Simulation summary

SrCuGe2Si in I4mm / r2SCAN meta-GGA / basal-plane resistivity due to electron-phonon scattering at 300 K 10.67 uOhm cm / c-axis electron-phonon resistivity at 300 K 75.08 uOhm cm / e-ph coupling constant 0.427 / mean free path of electrons at 300 K 14.12 nm